Computed values

| compound | space group | theory | formation energy from the elements [eV atom⁻¹] | measured |
|---|---|---|---|---|
| trigonal Hg2CdLa3 | P-3m1 | PBEsol | -0.47 | - |
| cubic sodium molybdate | Fd-3m | PBEsol | -2.12 | formation enthalpy -1466 kJ/mol (298 K) |
| Rb4Zr3Se14 | C2/c | r2SCAN+rVV10 | -1.18 | - |
| orthorhombic lithium chloride monoammoniate | Pmn21 | r2SCAN+rVV10 | -0.97 | Li(NH3)Cl (phase not stated): formation enthalpy -121.1 kcal/mol (single crystal) |
| rock-salt CaTe | Fm-3m | LDA | -1.70 | formation enthalpy -65 kcal/mol, or -1.41 eV/atom (NaCl type, 298 K) |
| K2(BF4)F | P-421m | r2SCAN | -2.96 | - |
| tetragonal InZnLiP2 | P-4m2 | r2SCAN | -0.52 | - |
| orthorhombic ordered W0.5Mo0.5B | Amm2 | PBE | -0.44 | - |
| BiCd2O2(AsO4) | Cmc21 | PBE | -1.23 | - |
| wurtzite mercury sulfide | - | r2SCAN | -0.20 | HgS (P3121): formation enthalpy -58.2 kJ/mol (298 K, red form) |
| trigonal TiHf2CN2 | P3m1 | PET-OMat-S (machine-learned potential) | -1.54 | - |
| tetragonal Al2AgTi | P4/mmm | PBE | -0.30 | - |
| monoclinic TcNbO4 | C2/m | r2SCAN | -2.23 | - |
| CsAuO2 | Cmcm | r2SCANh | -0.86 | - |
| rhombohedral HgBaO2 | R-3m | r2SCAN | -1.78 | - |
| trigonal ordered Cd0.5Mg0.5S0.5Se0.5 | P3m1 | PBEsol | -0.93 | - |
| trigonal ordered Sc0.5In0.5N | P3m1 | RPBE | -0.64 | - |
| cubic ZnPd2Li | Fm-3m | PBEsol | -0.56 | - |
| WSiAs | P4/nmm | r2SCAN | -0.05 | - |
| monoclinic AlSb2S4Cl | C2/m | r2SCAN+rVV10 | -0.74 | - |
| orthorhombic Rb2CS3 | Fmm2 | r2SCAN+rVV10 | -0.68 | - |
| monoclinic TiHg3GeF10 | P21 | r2SCAN | -2.48 | - |
| C54 titanium disilicide | Fddd | PBEsol | -0.67 | formation enthalpy -42.9 kcal/mol (298 K) |
| tetragonal Ir3Ca5Sr2N8 | P4mm | r2SCAN | -0.72 | - |